Formula; Space group; Theory; Remark; Result
LuBr3 (lutetium tribromide); R-3; HSE06+D3; -; net magnetic moment 0.00 μB/formula unit
LaGa3Te6; C2/c; r²SCAN+rVV10; -; net moment 0.00 μB/formula unit
Co2Pt2Ni; Imm2; SCAN+rVV10; another spin order may be lower; magnetic moment 5.35 μB/formula unit
Cs2RbV2F9; P63/mmc; PBE+U; another spin order may be lower; magnetic moment 4.00 μB per formula unit
Gd2ZrO5; Cmcm; r²SCAN; -; net magnetic moment 0.00 μB/formula unit
Co2NbMoS6; R-3m; r²SCAN+rVV10; -; total spin moment 0.42 μB per formula unit
BaSr3Zr4O12; I4mm; r²SCAN+rVV10; -; total magnetic moment per formula unit 0.00 μB
β-bismuth trioxide; -; PBEsol; -; magnetic moment 0.00 μB/formula unit
ZnAl2SnSb4; P-42m; r²SCAN; -; total magnetic moment 0.00 μB per formula unit
CoFe; Cmmm; PBE; -; total magnetic moment per formula unit 4.43 μB
NiPd5Zn2; Pbam; r²SCAN; -; magnetic moment 1.62 μB/formula unit
Fe5Al2; R-3m; LDA; -; magnetic moment per formula unit 9.88 μB